{"formula": "orthorhombic La5PAs4", "sg": "No. 71", "case": "(010) surface plane, film 6.1 angstroms in thickness", "xc": "vdW-DF3-opt1", "remark": "doubtful: it includes the strain energy of another functional's geometry", "specific surface energy [J/m²]": 0.75}
{"formula": "TaPd7", "sg": "C2/m", "xc": "r2SCAN", "formation energy [eV/atom]": -0.32}
{"formula": "orthorhombic NiSbSe", "sg": "No. 31", "xc": "r2SCAN", "rigidity modulus [GPa]": 44.4, "E-modulus [GPa]": 115, "Poisson's ratio": 0.29, "mass density [g/cm³]": 7.34, "B [GPa]": 91.5, "AU": 0.12}
{"formula": "spinel Cu2GeO4", "sg": "I41/amd", "xc": "r2SCAN+U", "resultant moment per magnetic site with spin orientations relaxed [μ_B]": 0.00}
{"formula": "glaserite K3NaS2O8", "case": "neutral missing sulfur atom (V_S), 28-atom supercell", "xc": "SCAN", "cell spin magnetic moment [μ_B]": 6, "largest on-site spin moment [μ_B]": 1.420}
{"formula": "KCaP3O9", "sg": "P-6c2", "xc": "r2SCAN shifted to the HSE06 gap", "photon energy at which the direct absorption coefficient reaches 1 μm⁻¹ [eV]": 8.37, "theoretical excess of the optical onset over the energy gap [eV]": 1.33, "photon energy at which the direct absorption coefficient reaches 10 μm⁻¹ [eV]": 9.03, "α at 589 nm (direct transitions only) [per μm]": 0.00, "ideal solar cell efficiency for a 0.5 μm thick absorber with direct absorption only [%]": 0.0}
{"formula": "TiPd6Te", "sg": "P4/mmm", "xc": "r2SCAN", "resistivity–mean free path product along the worst axis [×10⁻¹⁶ Ω m²]": 18.5}
{"formula": "cubic Fe-Pt compound Fe2Pt", "sg": "No. 227", "xc": "r2SCAN", "Fe 3d projected DOS at the Fermi level (states/eV per Fe atom)": 0.47, "Pt 5d projected DOS at the Fermi level (states/eV per Pt atom)": 0.23}